{"formula": "Al₅InAs₆", "sg": "C2, No. 5", "case": "neutral native As interstitial, simulation box of 48 atoms", "xc": "TM", "total spin magnetic moment of the cell [μ_B]": 1, "highest spin magnetic moment among all atomic sites [μ_B]": 0.157}
{"formula": "In₄AuPt₂", "sg": "R-3m, No. 166", "xc": "r2SCAN", "position of the reflectivity dip [nm]": 450, "dip reflectance [%]": 52}
{"formula": "Mg5CdO6", "sg": "C2/m", "case": "at 600 K", "xc": "r2SCAN", "κL [W/m-K]": 4.6, "monoisotopic lattice thermal conductivity [W/m-K]": 4.7, "lattice thermal conductivity κL for 100 nm grains [W/m-K]": 3.6, "lattice thermal diffusivity [mm²/s]": 1.2, "heat capacity at constant volume (Cv) [MJ/(m³ K)]": 3.87, "anharmonic phonon line width in % of frequency (heat-capacity-weighted average)": 4.0}
{"formula": "CoNiSi4", "sg": "R-3m", "case": "(10-11) surface, ending in Si over Ni and, on the other side, ending in Si over Co", "xc": "r2SCAN", "mean surface excess energy per unit area [J/m2]": 2.08, "average tensile surface stress (τ11 + τ22)/2 [N/m]": 2.5}